Calculated properties

1. Eu5(BO3)3F (Pnma): HSE06 theoretical least direct gap 2.25 eV
2. Rb₄OBr₂ (I4/mmm, tetragonal): r²SCAN+rVV10 theoretical least direct gap 0.80 eV
3. InZrSe₂S (P-3m1, trigonal): r²SCAN+D3 theoretical least direct gap 1.33 eV
4. CdUF₆ (Fm-3m, cubic): HSE06 theoretical least direct gap 3.54 eV, theoretical band gap with spin-orbit coupling 3.34 eV